Simulation summary

[r²SCAN] VAg3Te4 (space group P-43m): ρ = 5.604 g/cm^3, mean nearest-neighbour (NN) spacing = 2.654 Å, unit cell dimension a = 6.401 Å, average distance from the Ag site to its 4 nearest neighbors = 2.723 Å
[r²SCAN+rVV10] glassy (HfO2)0.95(SiO2)0.05 (remark: a learned potential made the glass): mass density = 9.01 g/cm^3
[r²SCAN] PtCoGe2 (space group Pmn21): ρ = 11.19 g/cm^3, decomposition energy ΔEd (compound minus competing phases) = 39 meV/atom, cohesive energy per atom = 4.81 eV/atom, density of states at the Fermi level = 0.19 per eV per atom
[r²SCAN] Bi4TeSO12 (space group C222): ρ = 7.814 g/cm^3, mean nearest-neighbour (NN) spacing = 1.949 Å, unit cell dimension a = 5.687 Å, b-axis length = 15.53 Å, c = 5.716 Å, Te–neighbour distance averaged over the 4 closest atoms = 1.825 Å
[r²SCAN] Ba3SSe2 (space group P-3m1): ρ = 4.700 g/cm^3, mean nearest-neighbour (NN) spacing = 3.273 Å, unit cell dimension a = 4.645 Å, c = 11.38 Å, average distance from the Ba site to its 6 nearest neighbors = 3.285 Å
[r²SCAN] Sc6AsN5 (space group P31m): ρ = 3.628 g/cm^3, mean nearest-neighbour (NN) spacing = 2.133 Å, unit cell dimension a = 6.364 Å, c = 5.411 Å, mean first-shell distance at the Sc site = 2.124 Å
[r²SCAN+rVV10] glassy (Al2O3)0.214(GeO2)0.364(SiO2)0.338(La2O3)0.084 (remark: a learned potential made the glass): mass density = 3.734 g/cm^3, Young modulus = 84.950 GPa, mean cation coordination number = 4.668, mean bond length ⟨d⟩ = 1.904 Å, formation energy = -2.768 eV/atom
[r²SCAN] FeB4 (space group Pnnm): ρ = 4.63 g/cm^3, decomposition energy ΔEd (compound minus competing phases) = 14 meV/atom, cohesive energy per atom = 5.98 eV/atom, density of states at the Fermi level = 0.29 per eV per atom
[GGA-PBEsol] In2YS3 (space group P-3m1): ρ = 4.859 g/cm^3, mean nearest-neighbour (NN) spacing = 2.767 Å, unit cell dimension a = 3.934 Å, c = 10.57 Å, average distance from the In site to its 6 nearest neighbors = 2.961 Å
[r²SCAN] RuCaSb2 (space group P4/nmm): ρ = 6.55 g/cm^3
[optB86b-vdW] SnSb2Te4 (space group R-3m): ρ = 6.37 g/cm^3, decomposition energy ΔEd (compound minus competing phases) = 1 meV/atom; vs experimental value: density 6.493 g/cm³ (trigonal, calculated from lattice parameters)
[r²SCAN] TiHfBa2O6 (space group P4mm): ρ = 7.19 g/cm^3, decomposition energy ΔEd (compound minus competing phases) = 2 meV/atom, cohesive energy per atom = 6.75 eV/atom
[r²SCAN] AlGaOs2FeSi3 (space group P-1): ρ = 9.44 g/cm^3, decomposition energy ΔEd (compound minus competing phases) = 77 meV/atom, cohesive energy per atom = 5.52 eV/atom
[r²SCAN] YLu2 (space group P6/mmm): ρ = 7.93 g/cm^3, decomposition energy ΔEd (compound minus competing phases) = 95 meV/atom, cohesive energy per atom = 4.16 eV/atom, density of states at the Fermi level = 1.03 per eV per atom
[r²SCAN] SnTi3Ho (space group P4/nmm): ρ = 6.71 g/cm^3, decomposition energy ΔEd (compound minus competing phases) = 30 meV/atom, density of states at the Fermi level = 0.94 per eV per atom
[r²SCAN] Co2CaBa4N4 (space group P21/c): ρ = 4.93 g/cm^3, decomposition energy ΔEd (compound minus competing phases) = 28 meV/atom, cohesive energy per atom = 4.15 eV/atom
[r²SCAN+D4] Nb2C (space group P-3m1): ρ = 7.79 g/cm^3, decomposition energy ΔEd (compound minus competing phases) = 12 meV/atom, density of states at the Fermi level = 0.28 per eV per atom; vs experimental value: density 7.85 g/cm³ (Mo2C type, x-ray)
[r²SCAN] melt-quenched amorphous Zr59Co41 (remark: a learned potential made the glass): mass density = 7.345 g/cm^3, average number of nearest neighbors per atom = 12.267, mean bond length ⟨d⟩ = 2.939 Å, formation energy = -0.089 eV/atom
[r²SCAN+rVV10] glassy Ge23Te77 (remark: a learned potential made the glass): mass density = 5.397 g/cm^3, Young modulus = 19.430 GPa, average number of nearest neighbors per atom = 2.577, mean bond length ⟨d⟩ = 2.701 Å, formation energy = 0.076 eV/atom
[r²SCAN+rVV10] RhSiTe (space group P21/c): ρ = 7.50 g/cm^3, decomposition energy ΔEd (compound minus competing phases) = 11 meV/atom, cohesive energy per atom = 4.94 eV/atom
[r²SCAN+rVV10] glassy (Al2O3)0.81(Ta2O5)0.14(Nb2O5)0.05 (remark: a learned potential made the glass): mass density = 4.337 g/cm^3, Young modulus = 143.756 GPa, mean cation coordination number = 4.793, mean bond length ⟨d⟩ = 1.847 Å, formation energy = -3.171 eV/atom
[r²SCAN+rVV10] In2IrLa5 (space group Pbam): ρ = 7.30 g/cm^3, decomposition energy ΔEd (compound minus competing phases) = 10 meV/atom, cohesive energy per atom = 4.84 eV/atom, density of states at the Fermi level = 0.88 per eV per atom
[r²SCAN] ilmenite magnesium metastannate: ρ = 5.63 g/cm^3, decomposition energy ΔEd (compound minus competing phases) = 9 meV/atom, cohesive energy per atom = 4.99 eV/atom
[r²SCAN+rVV10] glassy Ge10As15Se75 (remark: a learned potential made the glass): mass density = 4.252 g/cm^3, Young modulus = 12.915 GPa, average number of nearest neighbors per atom = 2.350, mean bond length ⟨d⟩ = 2.391 Å, formation energy = -0.050 eV/atom